First-principles data

Zr2As2Te (space group P-3m1)
functional: r2SCAN+rVV10
magnetization M: 0.00 μB/atom